compound; symmetry; functional; r2SCAN-calculated energy of nondissociative adsorption of NH3 [eV]
Zn11VO12 (11-20) surface; R3; DFT-r2SCAN; -1.42